Simulation summary

With PET-OMat-S (machine-learned potential), we obtain for Ni2PdCo (space group P2/m, #10) a volume of the conventional unit cell of 48.28 Å³ and a number of atoms in the cell of 4.